Computed values

With r2SCAN, we obtain for N on the O site next to C on the O site in monoclinic ZrO2 (remark: the host may rearrange around C_O(+4); a level of C_O–N_O may be missing) a binding energy of the complex for C(O) (q = +4) + N(O) (q = -1) -> (C(O)–N(O)) (q = +3) (energy cost of separating the pair) of 3.12 eV.
Calculations on PtIrMnTa [Pmmm] with r2SCAN yield a ħω_p of 4.64 eV, an rms electron group velocity at EF of 4.92 ×10⁵ m/s, a ρ0λ product of 12.8 ×10⁻¹⁶ Ω m², a minimum plasma frequency of 4.34 eV, a highest plasma frequency ωp in any direction of 4.99 eV and a product of resistivity and electron mean free path along the most favourable axis of 12.4 ×10⁻¹⁶ Ω m².
Calculations on Fe13Ge3 [Pm-3m] with PET-OMat-S (machine-learned potential) yield a formation energy per atom of -0.07 eV/atom.
With r2SCAN, we obtain for Zn2VO3(PO4) [Cm] an elastic constant C44 of 59.5 GPa, an elastic constant C55 of 44.0 GPa, an elastic constant C66 of 19.9 GPa, an elastic constant C15 of 34.7 GPa, an elastic constant C25 of 13.2 GPa and an elastic constant C35 of 11.8 GPa.
Calculations on GaSr2SiP [P21/m] with HSE06 yield a computed electronic band gap of 0.48 eV.
Calculations on AlAuAg2 [P4/nmm] with r2SCAN yield a shear modulus of 25.7 GPa, a tensile modulus of 71.6 GPa, a Poisson's ratio (μ) of 0.39, a density of 10.9 g/cm³, a bulk modulus under hydrostatic loading of 112 GPa and a universal elastic anisotropy index of 5.4.
With r2SCAN+rVV10, we obtain for NbK2I2Br4 [C2/m] an electron effective mass me* at 8° from a of 1.7 m_0, a conduction-band effective mass at 8° from the normal to the (001) plane of 2.3 m_0 and an electron effective mass me* along the b direction of 2.7 m_0.
Calculations on the (111) surface of PbS [Cmcm] (ending in PbS over PbS, from the bulk band edges) with HSE06 yield an E_vac − E_VBM of 5.11 eV. Measurements on PbS (Fm-3m) find a surface ionisation energy of 5 eV (photoemission threshold).
Calculations on AgInO5As [P21/c] with r2SCAN+rVV10 yield a density of 6.04 g/cm³, a signed distance to the hull of all other phases (positive above) of 64 meV per atom and an E_coh of 4.13 eV/atom.
With HSE06 + spin-orbit coupling, we obtain for Ge2Sb2S5 [P-3m1] an undoped electrical conductivity over relaxation time along the a axis at 300 K of 2.0 ×10¹⁸ per Ω m s, an undoped electrical conductivity over relaxation time along the a axis at 600 K of 7.3 ×10¹⁸ per Ω m s, an undoped electrical conductivity over relaxation time along the a axis at 900 K of 13 ×10¹⁸ per Ω m s, a σc/τ (undoped, 300 K) of 1.2 ×10¹⁸ per Ω m s, a σc/τ (undoped, 600 K) of 3.3 ×10¹⁸ per Ω m s and a σc/τ (undoped, 900 K) of 4.5 ×10¹⁸ per Ω m s.
Calculations on HfZrSi [P4/nmm] with r2SCAN+rVV10 yield a formation energy per atom of -0.65 eV/atom.
Calculations on interstitial Ba in SnGaBaH [P3m1] (equilibrated with the crystal's decomposition phases) with r2SCAN with HSE06 band edges (remark: further charges may be stable) yield a defect formation enthalpy with the Fermi energy at midgap of 5.09 eV.
With r2SCAN, we obtain for GdNi2Ir3 [P6/mmm] a NN Ni–Ir separation of 2.51 angstrom and a NN Gd–Ni separation of 3.00 angstrom.
With r2SCAN + spin-orbit coupling, we obtain for free holes in SnBaSi2O6 [Cmcm] (remark: The holes are so heavy that they may hop rather than move in bands, which the calculation assumes) a S (300 K, doping 1e+18 cm⁻³) of 761 uV/K, a S (300 K, doping 1e+19 cm⁻³) of 563 uV/K, a S (300 K, doping 1e+20 cm⁻³) of 365 uV/K and a S (300 K, doping 1e+21 cm⁻³) of 169 uV/K.
Calculations on a (110)-oriented surface of HgIn4Se3 [Pmn21] (12.0 Å thick) with PBEsol yield an E_vac − E_VBM of 4.25 eV.
Calculations on a Sb-vacancy complex in diamond cubic Si with HSE06 (remark: at or just beyond a band edge in HSE06) yield a double donor level (+2/+1) above Ev of -0.03 eV and a double donor level (+2/+1) below Ec of 1.18 eV.
With SevenNet-l3i5+D3(BJ) (machine-learned potential), we obtain for ZnHg2Be3Se6 [P3m1] (constrained to the Be3Hg2ZnS6 lattice) a lowest optical phonon frequency at Γ (imaginary shown as negative) of -31.43 cm⁻¹.
With r2SCAN+rVV10, we obtain for CrWSiO8 [C2221] a density of 3.84 g/cm³, a signed distance to the hull of all other phases (positive above) of 84 meV per atom and an E_coh of 5.83 eV/atom.
With SevenNet-0 (machine-learned potential), we obtain for InAl2Co3Ir3Hf3 [Imm2] a formation energy per atom of -0.72 eV/atom.
With a hydrogen-like model (on r2SCAN's band mass), we obtain for Be on the B site in AgBSe2 [I-42d] (remark: a hydrogen-like estimate) a deepest defect transition level, from the nearer of the VBM and CBM of 0.06 eV and a defect acceptor level above the valence band edge of 0.06 eV.
Calculations on IrCuBiO6 [Pc] with HSE06 yield a computed electronic band gap of 1.17 eV.
With r2SCAN + spin-orbit coupling, we obtain for Cu3Pt4Fe [P4/mmm] a spin magnetisation of 0.45 T.
Calculations on AgRu5Sc6 [Immm] with r2SCAN yield a shear modulus of 57.3 GPa, a tensile modulus of 151 GPa, a Poisson's ratio (μ) of 0.32, a density of 7.30 g/cm³, a bulk modulus under hydrostatic loading of 140 GPa and a universal elastic anisotropy index of 0.27.
Calculations on 3R-MoS2 [R3m] (at 600 K) with r2SCAN+rVV10 yield a phonon frequency at which cumulative κ_lat reaches 50% of the total of 114 cm⁻¹ and a phonon frequency at which cumulative κ_lat reaches 90% of the total of 173 cm⁻¹.
With PBE0, we obtain for CdSb-type ZnSb a computed lowest direct bandgap of 1.46 eV.
Calculations on monolayer WSe2 on VS2 with r2SCAN+rVV10 with HSE06 band edges (remark: this method failed a lab check: a barrier's change between two contacts, against spectra) yield a φBn of 1.746 eV and a φBp of 0.003 eV.
With r2SCAN, we obtain for AlFe4W [F-43m] a formation energy per atom of 0.04 eV/atom.
With r2SCAN, we obtain for the 189Os Mössbauer effect in OsLi8O6 [P-1] an osmium isomer shift δIS (rel. to Ir-189 source) of 0.99 mm/s.
Calculations on Sr on the La site next to Sr on the La site in hexagonal La2O3 with r2SCAN yield a lowest energy found at a separation of 5.45 Å relative to the nearest-neighbor pair (charge state -2) of 0.04 eV and a lowest energy found at a separation of 5.51 Å relative to the nearest-neighbor pair (charge state -2) of -0.05 eV.
Calculations on InAg2Ba3 [Cmmm] with r2SCAN yield a shear modulus of 13.7 GPa, a tensile modulus of 34.7 GPa, a Poisson's ratio (μ) of 0.27, a density of 5.76 g/cm³, a bulk modulus under hydrostatic loading of 24.8 GPa and a universal elastic anisotropy index of 0.14.
With HSE06, we obtain for GaAlIn4Zr6 [I4/mmm] a DOS within ~0.4 eV of EF of 0.519 states/eV per atom, a Voigt–Reuss–Hill shear modulus of 60.21 GPa, a Hill Young's modulus EH of 151.4 GPa, a maximum phonon frequency at Γ (simulation cell) of 311.7 cm⁻¹, a νH of 0.257 and a longitudinal acoustic velocity (polycrystalline average) of 5.018 km/s.
Calculations on Al11RhMg [C2/m] with r2SCAN yield a formation energy per atom of -0.13 eV/atom.